DFT results

Q: What does DFT (r2SCAN) give for TaV14W (space group #65)?
A: The energy above the convex hull is 49 meV/atom, the cohesion energy is 5.08 eV/atom, the electronic DOS g(EF) is 1.26 per eV per atom, the Sommerfeld parameter γ from the bare DOS at EF is 47.5 mJ/(mol K²), the theoretical density is 8.07 g/cc and the energy of formation including the spin-orbit interaction is 0.000 eV/atom.

Q: What does DFT (r2SCAN) give for Hf5Si4 (space group P63/mcm)?
A: The energy above the convex hull is 91 meV/atom, the cohesion energy is 6.37 eV/atom, the electronic DOS g(EF) is 0.36 per eV per atom, the Sommerfeld parameter γ from the bare DOS at EF is 7.56 mJ/(mol K²), the theoretical density is 10.54 g/cc and the energy of formation including the spin-orbit interaction is -0.760 eV/atom.

Q: What does DFT (r2SCAN) give for Li3Nb6O11 (space group #164)?
A: The energy above the convex hull is 121 meV/atom, the cohesion energy is 6.24 eV/atom, the electronic DOS g(EF) is 0.04 per eV per atom, the Sommerfeld parameter γ from the bare DOS at EF is 1.8 mJ/(mol K²) and the theoretical density is 5.38 g/cc.

Task: estimate the DFT (r2SCAN) result for Mg2Ag3In (space group #164).
Answer: energy above the convex hull 0.0 meV/atom, cohesion energy 2.58 eV/atom, electronic DOS g(EF) 0.23 per eV per atom, Sommerfeld parameter γ from the bare DOS at EF 3.18 mJ/(mol K²) and theoretical density 7.30 g/cc

Task: estimate the DFT (r2SCAN) result for MgNi2IrB (space group #123).
Answer: energy above the convex hull 56 meV/atom, cohesion energy 5.20 eV/atom, electronic DOS g(EF) 0.10 per eV per atom, Sommerfeld parameter γ from the bare DOS at EF 1.20 mJ/(mol K²), theoretical density 9.51 g/cc and energy of formation including the spin-orbit interaction -0.322 eV/atom

Task: estimate the DFT (r2SCAN) result for ZrNbNiP (space group P21/m).
Answer: energy above the convex hull 54 meV/atom, cohesion energy 5.97 eV/atom, electronic DOS g(EF) 0.78 per eV per atom, Sommerfeld parameter γ from the bare DOS at EF 7.36 mJ/(mol K²) and theoretical density 7.32 g/cc

Q: What does DFT (r2SCAN) give for TiAu6In2 (space group #12)?
A: The energy above the convex hull is 74 meV/atom, the cohesion energy is 3.56 eV/atom, the electronic DOS g(EF) is 0.40 per eV per atom, the Sommerfeld parameter γ from the bare DOS at EF is 8.46 mJ/(mol K²), the theoretical density is 14.59 g/cc and the energy of formation including the spin-orbit interaction is -0.232 eV/atom.

Q: What does r2SCAN+rVV10 give for TlHfH2Cl8 (space group #12)?
A: The energy above the convex hull is 64 meV/atom, the cohesion energy is 3.34 eV/atom, the electronic DOS g(EF) is 0.13 per eV per atom, the Sommerfeld parameter γ from the bare DOS at EF is 3.7 mJ/(mol K²), the theoretical density is 3.74 g/cc and the energy of formation including the spin-orbit interaction is -1.313 eV/atom.